Calculated properties

| formula | space group | functional | result |
|---|---|---|---|
| YWN3 | Ama2 | DFT-r2SCAN | vibrational entropy (50 K) 8.5 J/(mol K); vibrational entropy (100 K) 28.5 J/(mol K); vibrational entropy (200 K) 68.5 J/(mol K); vibrational entropy (298 K) 101.5 J/(mol K); vibrational entropy (600 K) 174.0 J/(mol K); vibrational entropy (1000 K) 234.0 J/(mol K) |
| TiFe3Al2 | P4/mmm, No. 123 | PBEsol+DMFT | electronic heat capacity coefficient γ 30.144 mJ/(mol K²) |
| RaHgF5 | Immm | DFT-r2SCAN | energy above hull 70 meV/atom; cohesive energy 3.32 eV/atom; states at Fermi level 0.24 per eV per atom; unenhanced Sommerfeld coefficient 3.99 mJ/(mol K²); density 5.62 g/cm³; formation energy with spin-orbit coupling -2.427 eV/atom |
| Ba2RuPtGa6 | R-3m, No. 166 | DFT-r2SCAN | energy above hull 44 meV/atom; cohesive energy 3.89 eV/atom; states at Fermi level 0.37 per eV per atom; unenhanced Sommerfeld coefficient 8.7 mJ/(mol K²); density 7.37 g/cm³; formation energy with spin-orbit coupling -0.575 eV/atom |